We ran r²SCAN+U on monoclinic Mo₂Co₂NaO₁₀H₃ (space group C2/m) and found that its E(VB) − E(VB−1) in the spin channel of the valence-band maximum is 0.02 eV. We ran HSE06+SOC on electrons in PtAu2F6 (space group P21/c) and found that its Seebeck coefficient at room temperature and a carrier concentration of 1e+18 cm⁻³ is -650 uV/K, its Seebeck coefficient at room temperature and a carrier concentration of 1e+19 cm⁻³ is -452 uV/K, its Seebeck coefficient at room temperature and a carrier concentration of 1e+20 cm⁻³ is -258 uV/K and its Seebeck coefficient at room temperature and a carrier concentration of 1e+21 cm⁻³ is -88 uV/K.